Computed values

SevenNet-l3i5 (machine-learned potential) predicts that rhombohedral HfCoGe2Si2 [No. 160] has a lowest optical phonon at the zone centre (negative if imaginary) of 92.31 cm⁻¹.